Simulation summary

According to HSE06 with spin–orbit coupling, holes in MgSnSb2 in I-42d has a peak thermoelectric power factor per relaxation time at 300 K of 5.0 ×10¹⁰ W/(m K² s), a peak thermoelectric power factor per relaxation time at 600 K of 15 ×10¹⁰ W/(m K² s) and a peak thermoelectric power factor per relaxation time at 900 K of 28 ×10¹⁰ W/(m K² s).